Calculated properties

Ag4Ca3Si3 (Pmc2_1) by r2SCAN => cell volume 1725 Å³, number of formula units Z 8